{"compound": "TiO2", "space_group": "P3121", "method": "PBE", "cell volume (Z = 3) [Å³]": 180.8}
{"compound": "trigonal Bi2 Sb1 Te3", "space_group": "#164", "method": "rev-vdW-DF2", "cell volume [Å³]": 409.4, "number of atoms in the cell": 12}
{"compound": "Ga3SbN3As", "space_group": "P3m1", "method": "SCAN+rVV10", "cell volume [Å³]": 116.9, "number of atoms in the cell": 8}
{"compound": "orthorhombic Ni1 P1 Y2", "space_group": "#38", "method": "SevenNet-0 (machine-learned potential)", "cell volume [Å³]": 162.9, "number of atoms in the cell": 8}
{"compound": "tetragonal Al1 Hf2 Pt9", "space_group": "#123", "method": "r²SCAN", "cell volume [Å³]": 187.6, "number of atoms in the cell": 12}
{"compound": "LiCoAs", "space_group": "P4/nmm", "method": "r²SCAN", "cell volume (6 atoms) [Å³]": 84.00, "volume per atom [Å³]": 14.00}
{"compound": "rhombohedral Li16 Nb1 O1 P8 Ta1", "space_group": "#146", "method": "PBEsol", "cell volume (hexagonal axes, 81 atoms) [Å³]": 1271, "volume per atom [Å³]": 15.69}
{"compound": "tetragonal Cu3 Ir1 Ti4", "space_group": "#123", "method": "RPBE", "cell volume [Å³]": 120.7, "number of atoms in the cell": 8}